Computed values

| formula | space group | case | theory | remark | result |
|---|---|---|---|---|---|
| trigonal Cr5Te8 | #164 | - | DFT (r2SCAN) | - | density 6.30 g/cm³; energy above competing phases 12 meV/atom; cohesive energy 3.17 eV/atom; states at Fermi level 0.32 per eV per atom |
| monoclinic NiIrSe4 | #12 | - | r²SCAN+rVV10 | - | states at the Fermi level 0.32 per eV per atom |
| Sr5V3O12F | P63/m | - | DFT (r2SCAN) | - | mean phonon frequency (Sr) 132 cm-1; mean phonon frequency (V) 429 cm-1; mean phonon frequency (O) 416 cm-1; mean phonon frequency (F) 215 cm-1 |
| SrMgSi2P4 | I-4 | - | DFT (r2SCAN) | signs depend on the cell's orientation | ions' part of the Pockels coefficient (r51) 0.08 pm/V; ions' part of the Pockels coefficient (r63) -0.60 pm/V; ions' part of the Pockels coefficient (r13) -0.40 pm/V; ions' part of the Pockels coefficient (r41) 0.55 pm/V |
| monoclinic Ho5Mn2O12 | #12 | - | r²SCAN+U | 4f moments left out | net magnetic moment 0.26 μB per atom |
| monoclinic Ba5LaS6 | #12 | - | r²SCAN+rVV10 | - | permittivity at 633 nm (ε1) 3.3; permittivity at 633 nm (ε2) 0.22 |
| orthorhombic AgNi2CoF8 | #65 | - | r²SCAN+U | - | elastic constant (C11) 205 GPa; elastic constant (C12) 29.1 GPa; elastic constant (C13) 73.8 GPa; elastic constant (C22) 214 GPa; elastic constant (C23) 104 GPa; elastic constant (C33) 184 GPa |
| Si:H glass (78 at.% Si and 22 at.% H, mass density 2.140 g cm⁻³) | - | - | r²SCAN+rVV10 | a learned potential made the glass | pressure 2.5 GPa |
| tetragonal Mg2TeSe | #122 | - | DFT (r2SCAN) | - | refractive indices for light polarised (across c) 2.161; refractive indices for light polarised (along c) 2.163 |
| tetragonal V2MoAl | #123 | - | DFT (r2SCAN) | - | absorption of a small sphere in water (400 to 700 nm) 9.1 μm²/μm³; absorption of a small sphere in water (700 to 1350 nm) 4.1 μm²/μm³ |
| monoclinic In2TeSe2 | #12 | holes | r²SCAN+SOC | The undoped crystal's own electrons and holes change the coefficient by 10 μV/K or more up to 10¹⁸ per cm³ at 600 K and up to 10¹⁹ at 900 K, and the second set's often at heavier doping and lower temperature too. Those values, of which some even have their sign reversed, hang on the gap, and on giving electrons and holes the same relaxation time. r2SCAN usually makes a gap too narrow. HSE06 gives these bands a gap of 0.91 eV | Seebeck coefficient at 900 K (doping 1e+18 per cm³) -52 μV/K; Seebeck coefficient at 900 K (doping 1e+19 per cm³) 353 μV/K; Seebeck coefficient at 900 K (doping 1e+20 per cm³) 226 μV/K; Seebeck coefficient at 900 K (doping 1e+21 per cm³) 59 μV/K |
| tetragonal WB(001)/ferroelectric orthorhombic HfO2(100) stack | - | - | r²SCAN+rVV10 | this method failed a lab check: work of separation | work of separation 2.22 J/m² |